Computed values

Within DFT-r2SCAN, FeNiP₄ (space group P2/m, monoclinic) (remark: metallic, and in good metals electrons carry most of the heat) is found to have a Pugh's ratio B/G of 1.31, a longitudinal sound velocity vL of 8.09 km s⁻¹, a shear wave velocity of 4.98 km s⁻¹, a mean sound speed of 5.49 km s⁻¹, a TD of 691 K and a minimal lattice thermal conductivity (k_min) of 1.8 W/m·K.